Task: estimate the r²SCAN result for ordered In0.25Ga0.75Sb (space group R3m).
Answer: volume of the unit cell (hexagonal axes, 24 atoms) 730.0 Å³

Task: estimate the optB88-vdW result for beta-Mg2P2O7 (space group C2/m).
Answer: volume of the unit cell 240.7 Å³ and number of atoms in the cell 22

Task: estimate the DFT-LDA result for In6P3BiSb2 (space group P3m1).
Answer: volume of the conventional unit cell (Z = 1) 354.9 Å³

Task: estimate the r²SCAN+rVV10 result for TiCoNiZn (space group F-43m).
Answer: unit-cell volume (16 atoms) 191.3 Å³ and volume per atom 11.95 Å³

Task: estimate the HSE result for KZrSe2F (space group P21/m).
Answer: volume of the conventional unit cell (10 atoms) 258.9 Å³

Task: estimate the AM05 result for AgCuCl2 (space group P3m1).
Answer: volume of the unit cell (4 atoms) 89.75 Å³

Task: estimate the PET-OMAD-S (machine-learned potential) result for Ti6AlGaC2 (space group Fm-3m).
Answer: volume of the conventional unit cell 563.0 Å³ and number of formula units Z 4

Task: estimate the GGA-PBEsol result for Li2Nb2N3F3 (space group C2).
Answer: unit cell volume (20 atoms) 232.7 Å³ and volume per atom 11.63 Å³

Q: What does r²SCAN+rVV10 give for InAl2BiSb2 (space group P-4m2)?
A: The unit cell volume (Z = 2) is 381.6 Å³ and the volume per atom is 31.80 Å³.

Q: What does HSE give for BaPdP2 (space group Cmcm)?
A: The unit cell volume is 334.8 Å³ and the number of atoms in the cell is 16.

Q: What does GFN1-xTB (tight binding) give for Ge3Sn5 (space group P-43m)?
A: The volume of the unit cell (8 atoms) is 236.8 Å³ and the volume per atom is 29.60 Å³.

Q: What does r²SCAN give for KOsO4 (space group I-4)?
A: The conventional cell volume (Z = 4) is 404.9 Å³.

Task: estimate the r²SCAN+U result for rubidium hexachloroplumbate (space group Fm-3m).
Answer: unit-cell volume (36 atoms) 1090 Å³

Task: estimate the optPBE-vdW result for VTe4 (space group P4/mcc).
Answer: unit-cell volume (10 atoms) 293.5 Å³ and volume per atom 29.35 Å³

Task: estimate the GGA-PBEsol result for U2Rh2In (space group P4/mbm).
Answer: unit cell volume 197.7 Å³ and number of atoms in the cell 10

Task: estimate the BEEF-vdW result for YCuGa (space group C2/m).
Answer: unit-cell volume (12 atoms) 233.1 Å³

Task: estimate the MACE-MPA-0 (machine-learned potential) result for NbCr2 (space group P63/mmc).
Answer: volume of the unit cell 169.3 Å³ and number of atoms in the cell 12

Task: estimate the GGA-PBEsol result for BaSrHfZrO6 (space group F-43m).
Answer: unit-cell volume 567.8 Å³ and number of formula units Z 4

Q: What does HSE give for ordered GaAs0.8Sb0.2 (space group R3m)?
A: The volume of the unit cell (hexagonal axes) is 723.0 Å³ and the number of atoms in the cell is 30.

Q: What does MACE-MPA-0 (machine-learned potential) give for HfNi2Si2 (space group I4/mmm)?
A: The volume of the unit cell (10 atoms) is 136.4 Å³.

Task: estimate the r²SCAN+rVV10 result for Ba4Sb4Se11 (space group Pnnm).
Answer: unit-cell volume 2302 Å³ and number of formula units Z 4

Q: What does MACE-MPA-0 (machine-learned potential) give for ordered Hf0.2Zr0.8Se2 (space group R-3m)?
A: The unit-cell volume (hexagonal axes, 45 atoms) is 1065 Å³.

Q: What does MACE-MPA-0 (machine-learned potential) give for Pd5Ag (space group C2/m)?
A: The conventional cell volume (Z = 2) is 190.9 Å³ and the volume per atom is 15.90 Å³.

Task: estimate the HSE06+D3(BJ) result for ordered In2Se2.5S0.5 (space group Cm).
Answer: volume of the unit cell 483.7 Å³, number of atoms in the cell 20 and volume per atom 24.18 Å³

Q: What does PET-OMat-S (machine-learned potential) give for LaPd2SbAs (space group Cmcm)?
A: The cell volume is 435.1 Å³ and the number of atoms in the cell is 20.

Q: What does r²SCAN+rVV10 give for Sr(H2PO2)2 (space group C2/c)?
A: The volume of the conventional unit cell is 528.9 Å³ and the number of formula units Z is 4.

Task: estimate the r²SCAN result for K2PbCdO4 (space group P2/m).
Answer: conventional cell volume (8 atoms) 123.2 Å³

Q: What does vdW-DF-cx give for ZrGeO4 (space group P21/c)?
A: The cell volume is 124.9 Å³, the number of atoms in the cell is 12 and the volume per atom is 10.41 Å³.

Q: What does r²SCAN give for NbRe2Rh5 (space group Pmmn)?
A: The conventional cell volume (16 atoms) is 228.0 Å³.

Q: What does DFT-LDA give for InGa2Al3As6 (space group P3m1)?
A: The unit cell volume is 277.4 Å³, the number of atoms in the cell is 12 and the volume per atom is 23.11 Å³.

Task: estimate the MACE-MPA-0+D3(BJ) (machine-learned potential) result for Bi2O2Se (space group I4/mmm).
Answer: unit cell volume (10 atoms) 184.7 Å³ and volume per atom 18.47 Å³

Task: estimate the HSE result for MgS (space group Cmc21).
Answer: conventional cell volume 181.1 Å³ and number of formula units Z 4